Simulation summary

Ti2ZnC in R-3m by r2SCAN => imaginary dielectric function ε_2 (interband only) at 0.5 eV 23, imaginary dielectric function ε_2 (interband only) at 0.75 eV 29, imaginary dielectric function ε_2 (interband only) at 1 eV 32, imaginary dielectric function ε_2 (interband only) at 1.25 eV 42, imaginary dielectric function ε_2 (interband only) at 1.5 eV 22, imaginary dielectric function ε_2 (interband only) at 2 eV 15
Sr2PtGa4Ge3 in P-4m2 by r2SCAN => imaginary dielectric function ε_2 (interband only) at 3 eV 16, imaginary dielectric function ε_2 (interband only) at 5 eV 7.6
LaPtAuGa2 in P4/nmm by r2SCAN => imaginary dielectric function ε_2 (interband only) at 3 eV 8.8, imaginary dielectric function ε_2 (interband only) at 5 eV 8.3
La3Ir2Si2 in Cmcm by r2SCAN => imaginary dielectric function ε_2 (interband only) at 0.5 eV 59, imaginary dielectric function ε_2 (interband only) at 0.75 eV 46, imaginary dielectric function ε_2 (interband only) at 1 eV 39, imaginary dielectric function ε_2 (interband only) at 1.25 eV 28, imaginary dielectric function ε_2 (interband only) at 1.5 eV 21, imaginary dielectric function ε_2 (interband only) at 2 eV 16
PdAsTe in P2_13 by r2SCAN => imaginary dielectric function ε_2 (interband only) at 0.5 eV 73, imaginary dielectric function ε_2 (interband only) at 0.75 eV 21, imaginary dielectric function ε_2 (interband only) at 1 eV 19, imaginary dielectric function ε_2 (interband only) at 1.25 eV 26, imaginary dielectric function ε_2 (interband only) at 1.5 eV 22, imaginary dielectric function ε_2 (interband only) at 2 eV 21
Ta5Ru6Ge in Immm by r2SCAN => imaginary dielectric function ε_2 (interband only) at 0.5 eV 41, imaginary dielectric function ε_2 (interband only) at 0.75 eV 26, imaginary dielectric function ε_2 (interband only) at 1 eV 28, imaginary dielectric function ε_2 (interband only) at 1.25 eV 33, imaginary dielectric function ε_2 (interband only) at 1.5 eV 30, imaginary dielectric function ε_2 (interband only) at 2 eV 29
TlMnSeF2 in P4/mmm by r2SCAN => imaginary dielectric function ε_2 (interband only) at 3 eV 1.5, imaginary dielectric function ε_2 (interband only) at 5 eV 4.0
Sr4Pt3Bi8 in P-4m2 by r2SCAN+rVV10 => imaginary dielectric function ε_2 (interband only) at 3 eV 6.2, imaginary dielectric function ε_2 (interband only) at 5 eV 7.1
Mg3Sb in I4/mmm by r2SCAN => imaginary dielectric function ε_2 (interband only) at 3 eV 21, imaginary dielectric function ε_2 (interband only) at 5 eV 3.7
ZrIrPtIn in I-4m2 by r2SCAN => imaginary dielectric function ε_2 (interband only) at 0.5 eV 48, imaginary dielectric function ε_2 (interband only) at 0.75 eV 35, imaginary dielectric function ε_2 (interband only) at 1 eV 31, imaginary dielectric function ε_2 (interband only) at 1.25 eV 28, imaginary dielectric function ε_2 (interband only) at 1.5 eV 25, imaginary dielectric function ε_2 (interband only) at 2 eV 25
Sr2YZrAs4 in P2/m by r2SCAN+rVV10 => imaginary dielectric function ε_2 (interband only) at 3 eV 4.6, imaginary dielectric function ε_2 (interband only) at 5 eV 8.9
YIr3Cu2 in P6/mmm by r2SCAN => imaginary dielectric function ε_2 (interband only) at 3 eV 15, imaginary dielectric function ε_2 (interband only) at 5 eV 5.5
Dy4Rh7Ge6 in Im-3m by r2SCAN => imaginary dielectric function ε_2 (interband only) at 3 eV 17, imaginary dielectric function ε_2 (interband only) at 5 eV 9.2
Ca2Rh2Sn in P4/mbm by r2SCAN => imaginary dielectric function ε_2 (interband only) at 3 eV 13, imaginary dielectric function ε_2 (interband only) at 5 eV 4.7
Zr4AlC2P in P-6m2 by r2SCAN => imaginary dielectric function ε_2 (interband only) at 3 eV 14, imaginary dielectric function ε_2 (interband only) at 5 eV 9.0
Ca2Pt4GeAs3 in P-4m2 by r2SCAN => imaginary dielectric function ε_2 (interband only) at 3 eV 8.1, imaginary dielectric function ε_2 (interband only) at 5 eV 6.7